Al3 Fe1 Si2 (space group Pbcn) by DFT (r2SCAN) → compression modulus 126 GPa
Al2 Bi3 K1 Sn1 (space group R3m) by DFT (r2SCAN) → compression modulus 29 GPa
calcium stannate (space group Pnma) by DFT (r2SCAN) → compression modulus 168 GPa; vs measured: bulk modulus = 163 GPa
Ag1 Co2 Sn4 (space group R-3m) by DFT (r2SCAN) → compression modulus 96 GPa
MnRhO4 (space group I41md) by r2SCAN+U → compression modulus 241 GPa
Li3WN3 (space group R3m) by DFT (r2SCAN) → compression modulus 121 GPa
As4 Hf3 Pd4 (space group Pm) by DFT (r2SCAN) → compression modulus 137 GPa
Au1 Pd8 Se2 (space group Cm) by DFT (r2SCAN) → compression modulus 147 GPa
O7 P2 V1 Zn1 (space group P-1) by r2SCAN+U → compression modulus 82 GPa
Hf1 Pd6 Sc5 (space group Immm) by DFT (r2SCAN) → compression modulus 124 GPa
C12H10N2O5Pb (space group Cc) by r2SCAN+rVV10 → compression modulus 20 GPa
B2 ScAg (space group Pm-3m) by DFT (r2SCAN) → compression modulus 89 GPa
Mg2Ge3O8 (space group P63mc) by DFT (r2SCAN) → compression modulus 163 GPa
C4 Hf3 Mo1 (space group Cmmm) by hybrid DFT (HSE06) → compression modulus 277 GPa
Al6 Cu2 Pt1 Ru1 (space group P3m1) by MACE-MPA-0 (machine-learned potential) → compression modulus 130 GPa
Ir2 La1 Ta1 Ti1 (space group I-4m2) by DFT (r2SCAN) → compression modulus 155 GPa
Pt1 Si1 Ti1 (space group F-43m) by DFT (r2SCAN) → compression modulus 180 GPa
Al1 B2 Ga2 N5 (space group Imm2) by rVV10 → compression modulus 224 GPa
S1 Se2 Sm2 (space group Pnma) by r2SCAN+rVV10 → compression modulus 73 GPa
Al4 Co5 Nb1 (space group P4/mmm) by DFT (r2SCAN) → compression modulus 166 GPa
Ag1 Ga2 Pt2 Sc1 (space group P-3m1) by PET-MAD-S 1.6 (machine-learned potential) → compression modulus 133 GPa
V8 W1 (space group I4/mmm) by DFT (r2SCAN) → compression modulus 206 GPa
Au1 Pd6 Sn1 (space group C2/m) by DFT (r2SCAN) → compression modulus 172 GPa
Li1 Ru1 Si1 V1 (space group F-43m) by PET-OMat-S (machine-learned potential) → compression modulus 170 GPa
Al2 Sb2 Y5 (space group Cmce) by r2SCAN+rVV10 → compression modulus 66 GPa
Cr3 Ge3 Ti2 Zr1 (space group Amm2) by DFT (r2SCAN) → compression modulus 121 GPa
CaMg4Ge2 (space group P42/mnm) by DFT (r2SCAN) → compression modulus 50 GPa
Mn1 Pt2 Ti1 (space group P4/mmm) by PET-OMat-S (machine-learned potential) → compression modulus 186 GPa
TiNi9Al2 (space group P4/mmm) by DFT (r2SCAN) → compression modulus 207 GPa
C14 TiCr2 (space group P63/mmc) by vdW-DF2 → compression modulus 180 GPa; vs measured: bulk modulus = 159 GPa (C14)
Mg2 Nb2 O7 (space group C2/m) by DFT (r2SCAN) → compression modulus 110 GPa
Al2 Co1 (space group Fd-3m) by DFT (r2SCAN) → compression modulus 144 GPa